First-principles data

| compound | space group | functional | energy above the convex hull [meV per atom] | cohesive energy per atom [eV/atom] | Fermi-level density of states [per eV per atom] | bare Sommerfeld coefficient [mJ/(mol K²)] | mass per unit volume [g cm⁻³] |
|---|---|---|---|---|---|---|---|
| tetragonal MgNiBN | P4/nmm, No. 129 | r2SCAN meta-GGA | 65 | 5.06 | 0.12 | 1.16 | 4.51 |